We ran DFT-r2SCAN on YCu$_{7}$O$_{12}$ (space group Im$\bar{3}$) and found that its single-axis rms displacement u$_{rms}$ (Y, 298 K) is 0.071 Å, its single-axis rms displacement u$_{rms}$ (Cu, 298 K) is 0.057 Å and its single-axis rms displacement u$_{rms}$ (O, 298 K) is 0.073 Å.